DFT results

[r2SCAN+rVV10] trigonal EuGeBr in P-3m1: volume per atom = 28.5 Å3/atom
[r2SCAN+rVV10] monoclinic Cu(CO)(HSO4) in P21/c: calculated smallest direct gap = 3.77 eV
[PBEsol] orthorhombic calcium gallium aluminum sulfide CaGaAlS4 in Cmcm: lowest zone-center optical phonon frequency (negative if imaginary) = 33.44 cm^-1, ⟨ε_∞⟩ = 5.170, long-wavelength refractive index n_∞ averaged over polarisation directions = 2.274
[r2SCAN shifted to the HSE06 gap] skutterudite Co2Ge3Te3 in R-3: calculated onset–gap separation (E_onset − E_gap) = 0.14 eV, photon energy at which the direct absorption coefficient reaches 10 μm⁻¹ = 1.83 eV, direct absorption coefficient at 589 nm = 38 per μm, ideal solar conversion efficiency of a 0.5 micron thick PV cell without phonon-assisted absorption = 27.6 %
[HSE06] monoclinic copper iron sulfide CuFeS4 in P2/m: largest magnitude of the magnetisation integrated over one Fe-centred atomic sphere = 0.27 μB, largest magnitude of the magnetisation integrated over one Cu-centred atomic sphere = 0.18 μB
[HSE06] LaSc2RhTe6 in Cmc21: volume per atom = 32.8 Å3/atom
[r2SCAN+rVV10] rhombohedral radium calcium selenide Ra4CaSe5 in R-3m: volume per atom = 36.5 Å3/atom
[LDA] CrAl2 in I41/amd: average DOS within approximately ±0.4 eV of the Fermi level = 0.644 states/eV per atom, spin polarization around the Fermi energy = 26.41 %, maximum spin magnetic moment on a single atom = 2.569 μB
[r2SCAN] tetragonal Co5B2P in I4/mcm: magnetic polarization J = 0.92 T, spin polarization at E_F = -26 %
[r2SCAN+U] trigonal NiGaTeO6 in P-31c: energy above the convex hull = 145 meV/atom, density = 6.09 g/cm³, ΔE_f with SOC = -1.287 eV per atom
[r2SCAN] K2Cr2SnS6 in C2/m: conduction-band effective mass at 2° from the a axis = 1.2 mₑ, m_e*[010] = 1.9 mₑ, electron mass 2° off the ab-plane normal = 11 mₑ
[r2SCAN+U+rVV10] Ag3Mn2Cl8 in C2/m: occupation n_4d per Ag atom = 9.8, centroid of the occupied Ag 4d PDOS (E_F = 0) = -2.52 eV, occupation n_3d per Mn atom = 5.2, centroid of the occupied Mn 3d PDOS (E_F = 0) = -3.46 eV, occupation n_3p per Cl atom = 5.6, centroid of the occupied Cl 3p PDOS (E_F = 0) = -3.03 eV